First-principles data

K3BaSbTe (P-6m2, #187)
functional: r2SCAN+rVV10
incompressibility: 22 GPa
shear modulus: 11 GPa
elastic modulus: 29 GPa

Tl2Ba2O3 (I213, #199)
functional: DFT-r2SCAN
incompressibility: 52 GPa
shear modulus: 30 GPa
elastic modulus: 75 GPa

Zr4TcB2As (I4/mcm, #140)
functional: DFT-r2SCAN
incompressibility: 168 GPa
shear modulus: 106 GPa
elastic modulus: 262 GPa